First-principles data

Formula  Space group  Method  Estimated depth of Ce³⁺'s 5d level below the conduction band [eV]
cubic SrF$_2$  Fm$\bar{3}$m  PBEsol ΔSCF estimate  0.87